DFT results

Q: What does DFT (PBEsol) give for La2YCd (space group P4/mmm) (remark: doubtful: two programs disagree under PBEsol)?
A: The conventional cell volume (Z = 1) is 117.8 Å³.

Task: estimate the DFT (r2SCAN) result for CaScPt2Al (space group I-4m2).
Answer: volume of the conventional unit cell (Z = 2) 204.1 Å³

Q: What does DFT (r2SCAN) give for Hf2NbAg (space group P4/mmm)?
A: The unit cell volume is 78.95 Å³ and the number of atoms in the cell is 4.

Q: What does DFT (PBE) give for CdIn2Se4 (space group Fmm2)?
A: The cell volume is 844.1 Å³ and the number of formula units Z is 4.

Task: estimate the PET-OMat-S+D3(BJ) (machine-learned potential) result for InScAlN3 (space group P2_1).
Answer: unit cell volume (12 atoms) 158.7 Å³ and volume per atom 13.23 Å³

Task: estimate the PBE+D3(BJ) result for CaCdZn6S8 (space group P-42m).
Answer: unit cell volume 346.6 Å³, number of atoms in the cell 16 and volume per atom 21.67 Å³

Task: estimate the hybrid DFT (HSE06) result for NaLu2NbO6 (space group Pc).
Answer: unit cell volume (Z = 2) 249.4 Å³ and volume per atom 12.47 Å³

Q: What does r2SCAN+rVV10 give for CsScGe2Br8 (space group P-3)?
A: The unit-cell volume (12 atoms) is 385.9 Å³ and the volume per atom is 32.16 Å³.